Computed values

Crystal	Method	Remark	Valence offset (film less substrate) [eV]	Conduction offset (film less substrate) [eV]
CaF2(111) on BaF2(111)	r²SCAN+rVV10 with HSE06 band edges	-	-0.408	0.249
R-3m NaLuS2(0001) on R-3m RbDyO2(10-14)	r²SCAN+rVV10 with HSE06 band edges	4f levels left out	0.508	-1.28
Cmc21 Gd3GaO6(110) on F-43m CdSe(110)	r²SCAN+rVV10 with HSE06 band edges	4f levels left out	-1.15	2.79
Cu2HgGeS4(001) on Bi2O3(10-1)	r²SCAN+rVV10 with HSE06 band edges	-	0.864	-1.11
orthorhombic SrZrO3(010) on cubic CdSe(110)	r²SCAN+rVV10 with HSE06 band edges	-	-1.89	2.03
CaWO4(001) on B6O(01-12)	r²SCAN+rVV10 with HSE06 band edges	-	-3.99	-1.21
P-4m2 Ga2AsP(001) [zincblende (100)] on I-42d ZnSiAs2(100), fit 4	r²SCAN+rVV10 with dielectric-dependent hybrid r²SCAN band edges	not checked against measurements	-0.08	0.00
I222 Ag2BaSnSe4(010) on R-3m Ge4As2Te7(0001)	r²SCAN+rVV10 with HSE06 band edges	-	-0.42	0.29
BeTe(110) on AlInAs2(100) [zincblende (110)], lattice match 3	r²SCAN+rVV10	this method missed its lab check	-0.23	0.67
RuAs2(010) on GaP(110)	r²SCAN+rVV10 with HSE06 band edges	-	-0.37	-1.59
P63/mmc InSe(0001) on R-3m Ba3P2O8(0001)	r²SCAN+rVV10 with HSE06 band edges	-	-0.02	-5.96
I-42d CdGeAs2(110) on I-42d AgInSe2(110)	hybrid DFT (HSE06)	not checked against measurements	0.52	0.09